crystal	symmetry	functional	result
Sc3InN4	Cmmm, no. 65	PET-MAD-S 1.6+D3(BJ) (machine-learned potential)	cell volume V (16 atoms) 184.2 Å³
YSc2Al9	P-3m1, no. 164	DFT-r2SCAN	conventional cell volume (Z = 1) 212.5 Å³
Tl2Sc2NpS6	C2/m, no. 12	r²SCAN+rVV10	unit cell volume (22 atoms) 566.3 Å³; volume per atom 25.74 Å³
NdCrO4	I41/amd	DFT-PBEsol	unit cell volume (24 atoms) 331.0 Å³
SrCa3Ni13	R3m, no. 160	DFT-r2SCAN	conventional cell volume (hexagonal axes, Z = 3) 753.8 Å³
IrAl2	Fm-3m	DFT-r2SCAN	volume of the conventional unit cell (12 atoms) 200.3 Å³; volume per atom 16.69 Å³
LaGaTe2	P21/m, no. 11	r²SCANh	volume of the unit cell (Z = 2) 238.8 Å³
SnPbGe2Si8	P1, no. 1	SevenNet-l3i5 (machine-learned potential)	volume of the conventional unit cell 283.5 Å³; number of atoms in the cell 12
Na3CrH6	R-3, no. 148	DFT-HSE06	cell volume V (hexagonal axes) 339.1 Å³; number of formula units Z 3
Y3PtAg2	P4/mmm	HISS	volume of the conventional unit cell 139.2 Å³; number of atoms in the cell 6; volume per atom 23.21 Å³
BiTaS4	I41/a	MACE-MPA-0 (machine-learned potential)	cell volume (Z = 4) 584.8 Å³
Cu2Ta3NbO11	C2/c, no. 15	DFT-r2SCAN	unit cell volume (Z = 4) 837.8 Å³
antifluorite Li2Se	-	PET-OMAD-S (machine-learned potential)	cell volume (12 atoms) 210.4 Å³
ZrRuNiIn	F-43m, no. 216	BEEF-vdW	unit cell volume (Z = 4) 268.4 Å³
SrRh2P2	I4/mmm, no. 139	DFT-r2SCAN	volume of the unit cell (10 atoms) 184.5 Å³; volume per atom 18.45 Å³
Pt8PdCu2	C2/m	DFT-r2SCAN	unit cell volume 321.7 Å³; number of formula units Z 2